[r²SCAN] BaO₃Ta [Pm3̄m, no. 221]: volume of the conventional unit cell (Z = 1) = 69.18 Å³